First-principles data

According to PBEsol, VCr2C2 [Cmc21, no. 36] has a modulus of rigidity (G) of 162 GPa and a Young's modulus (Y) of 417 GPa.

At the r2SCAN level, RbSrAlF6 [Imma, no. 74] shows a mean Rb Bader volume of 27.1 Å3, a mean Sr Bader volume of 16.6 Å3, a mean Al Bader volume of 3.0 Å3 and a mean F Bader volume of 15.7 Å3.

According to r2SCAN, K3GeO3(NH2) [P-1, no. 2] has an electronic part of the relative permittivity (ε_el) of 2.64, a lattice contribution to the permittivity ε_latt of 4.07, an optical refractive index of 1.62, a birefringence of 0.010, a reflectivity below the band gap of 0.056 and a high-frequency polarizability α_∞ of 12.4 Å³ per formula unit.

At the a fit to the RPA's screening (on r2SCAN's bands) level, Cs2TiW3O12 [R-3m, no. 166] shows a range-separation parameter of 1.29 Å⁻¹.